First-principles data

CaMg2In8 (C2/m) was studied in r2SCAN, where its average Bader charge of Ca equals 1.32 e, its average Bader charge of Mg equals 1.40 e and its average Bader charge of In equals -0.51 e. Within r2SCAN, Ba4Sr2Ca5 (Pbam) is found to have an electron count per formula unit in the interstitial region of 0.14.